## tetragonal ZrTi<sub>2</sub>Sb (P4<sub>2</sub>/mmc)
r²SCAN results
largest atomic magnetic moment: 0.78 μB
saturation magnetic polarisation J<sub>s</sub>: 0.00 T
Fermi-level spin polarization magnitude: 0.00 %
energy gain of the FM state over the most stable alternative spin configuration: -10 meV per magnetic atom